With AM05, we obtain for Rb₂N₂O₃Se₃ in Pm a unit cell volume of 271.6 Å³ and a number of formula units Z of 1.

Calculations on NaLiF2 in R-3m with DFT (r2SCAN) yield a unit cell volume (hexagonal axes) of 120.1 Å³, a number of formula units Z of 3 and a volume per atom of 10.01 Å³.

With DFT (r2SCAN), we obtain for MgLa₂HfO₆ in R3̄ a unit cell volume (hexagonal axes) of 389.4 Å³ and a number of formula units Z of 3.

Calculations on VZrSSe₃ in P3m1 with rev-vdW-DF2 yield a unit cell volume (6 atoms) of 129.8 Å³.

Calculations on FeCrF₆ in R3̄ with r2SCAN+U yield a unit cell volume (hexagonal axes) of 289.0 Å³, a number of atoms in the cell of 24 and a volume per atom of 12.04 Å³.

Calculations on ZrTi2TaN4 in P4mm with revPBE yield a unit cell volume (Z = 1) of 86.15 Å³ and a volume per atom of 10.77 Å³.

With PET-OMAD-S (machine-learned potential), we obtain for V₂Nb₄C₃ in P3̄m1 a unit cell volume (Z = 1) of 114.8 Å³.

Calculations on indium phosphide in P6̄m2 with DFT (PBEsol) yield a unit cell volume of 42.08 Å³ and a number of atoms in the cell of 2.

Calculations on cesium hexafluoroniobate in R3̄m with PET-MAD-S 1.6 (machine-learned potential) yield a unit cell volume (hexagonal axes) of 455.6 Å³ and a number of atoms in the cell of 24.

Calculations on Ti₂ZrC₃ in Immm with DFT-LDA yield a unit cell volume of 128.5 Å³ and a number of atoms in the cell of 12.

Calculations on Ca₄Y₇Bi₄NbS₈ in P3m1 with DFT (r2SCAN) yield a unit cell volume of 591.4 Å³ and a number of formula units Z of 1.

With DFT (r2SCAN), we obtain for Hg₂OS in I4̄2d a unit cell volume (Z = 4) of 342.7 Å³.